Task: estimate the r2SCAN meta-GGA result for Ti8GaGe2 (C2/m).
Answer: E above hull 76 meV/atom, cohesive energy 4.79 eV/atom, D(EF) 0.54 per eV per atom, γ_band 14.0 mJ/(mol K²) and calculated density 5.47 g/cc

Q: What does r2SCAN meta-GGA give for Y4RhSnGe4 (C2/m)?
A: The E above hull is 0.0 meV/atom, the cohesive energy is 4.99 eV/atom, the D(EF) is 0.38 per eV per atom, the γ_band is 9.0 mJ/(mol K²), the calculated density is 6.65 g/cc and the formation enthalpy with spin-orbit coupling is -0.923 eV/atom.

Task: estimate the r2SCAN+rVV10 result for Tl3CrSn2Te6 (C2/m).
Answer: E above hull 18 meV/atom, cohesive energy 3.06 eV/atom, D(EF) 0.38 per eV per atom, γ_band 10.8 mJ/(mol K²), calculated density 7.45 g/cc and formation enthalpy with spin-orbit coupling -0.304 eV/atom

Q: What does r2SCAN meta-GGA give for Pd2CuAg (R-3m)?
A: The E above hull is 27 meV/atom, the cohesive energy is 3.81 eV/atom, the D(EF) is 0.47 per eV per atom, the γ_band is 4.40 mJ/(mol K²) and the calculated density is 10.87 g/cc.

When LiFe6Ge4 (monoclinic, C2/m) is measured, the density is 7.1 g/cm³ (directly measured, not X-ray density).
Q: What does r2SCAN meta-GGA give for LiFe6Ge4 (R-3m)?
A: The E above hull is 0.0 meV/atom, the cohesive energy is 4.21 eV/atom, the D(EF) is 0.34 per eV per atom, the γ_band is 8.7 mJ/(mol K²) and the calculated density is 7.27 g/cc.

Task: estimate the r2SCAN meta-GGA result for protactinium dicarbide (PaC2) (I4/mmm).
Answer: E above hull 17 meV/atom, cohesive energy 7.58 eV/atom, D(EF) 0.79 per eV per atom, γ_band 5.61 mJ/(mol K²), calculated density 10.58 g/cc and formation enthalpy with spin-orbit coupling -0.391 eV/atom

Task: estimate the r2SCAN meta-GGA result for FrRu2O8 (R-3m).
Answer: E above hull 25 meV/atom, D(EF) 0.67 per eV per atom, γ_band 17.3 mJ/(mol K²), calculated density 4.30 g/cc and formation enthalpy with spin-orbit coupling -0.967 eV/atom

Q: What does r2SCAN meta-GGA give for Sc2TaNbC4 (P2/m)?
A: The E above hull is 1 meV/atom, the cohesive energy is 7.40 eV/atom, the D(EF) is 0.13 per eV per atom, the γ_band is 2.40 mJ/(mol K²), the calculated density is 7.29 g/cc and the formation enthalpy with spin-orbit coupling is -0.786 eV/atom.

Q: What does r2SCAN meta-GGA give for Ce2Ir7 (R-3m)?
A: The E above hull is 9 meV/atom, the cohesive energy is 7.00 eV/atom, the D(EF) is 0.90 per eV per atom, the γ_band is 19.17 mJ/(mol K²), the calculated density is 16.99 g/cc and the formation enthalpy with spin-orbit coupling is -0.587 eV/atom.

Q: What does r2SCAN+rVV10 give for RbNbSe3 (Cmc21)?
A: The E above hull is 5 meV/atom, the cohesive energy is 4.27 eV/atom, the D(EF) is 0.08 per eV per atom, the γ_band is 0.90 mJ/(mol K²) and the calculated density is 4.87 g/cc.

Task: estimate the r2SCAN meta-GGA result for CaRuSn4 (I4/mcm).
Answer: E above hull 57 meV/atom, cohesive energy 3.87 eV/atom, D(EF) 0.30 per eV per atom, γ_band 4.32 mJ/(mol K²), calculated density 6.97 g/cc and formation enthalpy with spin-orbit coupling -0.300 eV/atom

Q: What does r2SCAN meta-GGA give for La2TaIr3Si4 (P-4m2)?
A: The E above hull is 106 meV/atom, the cohesive energy is 6.51 eV/atom, the D(EF) is 0.64 per eV per atom, the γ_band is 15.1 mJ/(mol K²), the calculated density is 10.42 g/cc and the formation enthalpy with spin-orbit coupling is -0.930 eV/atom.

Q: What does r2SCAN meta-GGA give for Ag6Al5 (Cm)?
A: The E above hull is 36 meV/atom, the cohesive energy is 3.21 eV/atom, the D(EF) is 0.32 per eV per atom, the γ_band is 8.2 mJ/(mol K²) and the calculated density is 7.16 g/cc.

Task: estimate the r2SCAN meta-GGA result for Y4GaBi (C2/c).
Answer: E above hull 85 meV/atom, cohesive energy 4.20 eV/atom, D(EF) 0.67 per eV per atom, γ_band 9.42 mJ/(mol K²), calculated density 6.10 g/cc and formation enthalpy with spin-orbit coupling -0.580 eV/atom

Q: What does r2SCAN meta-GGA give for Zr3Pd2Zn (P4/mmm)?
A: The E above hull is 75 meV/atom, the cohesive energy is 4.94 eV/atom, the D(EF) is 0.90 per eV per atom, the γ_band is 12.66 mJ/(mol K²) and the calculated density is 8.27 g/cc.

Task: estimate the r2SCAN meta-GGA result for Mg2Ni2Ga (C2/c).
Answer: E above hull 52 meV/atom, cohesive energy 3.39 eV/atom, D(EF) 0.33 per eV per atom, γ_band 3.85 mJ/(mol K²) and calculated density 5.19 g/cc